Computed values

AgO$_8$S$_2$Y (R-3)
functional: r2SCAN meta-GGA
energy above the convex hull: 51 meV per atom
atomization energy per atom: 4.86 eV atom⁻¹
crystallographic density D$_x$: 4.17 g cm⁻³

CrO$_2$Po (R-3m)
functional: r2SCAN+U
remark: One compound that might be among its lowest competing phases, CrPo5O8 (structure by analogy, space group P2_1/c, with 112 atoms in its primitive cell), went uncalculated, so the energy above the hull may be too low
energy above the convex hull: 330 meV per atom

Lu$_2$O$_4$Zn (Fd-3m)
functional: r2SCAN meta-GGA
energy above the convex hull: 140 meV per atom
atomization energy per atom: 6.16 eV atom⁻¹
crystallographic density D$_x$: 8.48 g cm⁻³

Li2DyErS4 (P2/m)
functional: r2SCAN meta-GGA
remark: 4f levels left out
energy above the convex hull: 0.0 meV per atom
crystallographic density D$_x$: 4.87 g cm⁻³

KLiAgI3 (P21/m)
functional: r2SCAN+rVV10
energy above the convex hull: 34 meV per atom
atomization energy per atom: 2.76 eV atom⁻¹
crystallographic density D$_x$: 4.36 g cm⁻³
SOC-corrected formation energy: -1.062 eV atom⁻¹

Cl$_6$PbU (P-31c)
functional: r2SCAN+U
energy above the convex hull: 21 meV per atom
crystallographic density D$_x$: 4.32 g cm⁻³

C$_{13}$H$_{14}$Cl$_2$N$_4$OZn (P2/c)
functional: r2SCAN+rVV10
energy above the convex hull: 174 meV per atom
atomization energy per atom: 4.80 eV atom⁻¹
crystallographic density D$_x$: 1.79 g cm⁻³

RaCoCm$_2$S$_5$ (I4/mcm)
functional: r2SCAN meta-GGA
energy above the convex hull: 12 meV per atom
atomization energy per atom: 5.08 eV atom⁻¹
crystallographic density D$_x$: 7.50 g cm⁻³
total moment μ$_{tot}$: 0.00 μB per formula unit
SOC-corrected formation energy: -1.893 eV atom⁻¹

C$_6$H$_2$O$_2$Br$_4$ (P2$_1$/c)
functional: r2SCAN+rVV10
energy above the convex hull: 221 meV per atom
atomization energy per atom: 4.64 eV atom⁻¹
crystallographic density D$_x$: 3.19 g cm⁻³

BaFe$_4$Mn$_2$O$_{11}$ (Cc)
functional: r2SCAN+U
energy above the convex hull: 0.0 meV per atom
crystallographic density D$_x$: 5.47 g cm⁻³

Ba$_2$O$_6$PuZr (Fm-3m)
functional: r2SCAN+U
energy above the convex hull: 24 meV per atom
crystallographic density D$_x$: 7.32 g cm⁻³

As$_2$Mg$_3$O$_8$ (P2$_1$/c)
functional: r2SCAN meta-GGA
energy above the convex hull: 7 meV per atom
atomization energy per atom: 4.81 eV atom⁻¹
crystallographic density D$_x$: 3.39 g cm⁻³